First-principles data

Formula; Symmetry; Method; Electrons per atom (filled shells, K 3p); Band centre from the Fermi level (filled shells, K 3p) [eV]; Electrons per atom (filled shells, Pd 4d); Band centre from the Fermi level (filled shells, Pd 4d) [eV]; Electrons per atom (filled shells, F 2p); Band centre from the Fermi level (filled shells, F 2p) [eV]
F12K2MgPd3; C2/m, #12; r2SCAN; 6.0; -12.84; 8.0; -3.05; 5.7; -4.47